Calculated properties

Zr3Sn [Pmmn] by r²SCAN -> NN Zr–Zr separation 3.04 Å, NN Zr–Sn separation 3.06 Å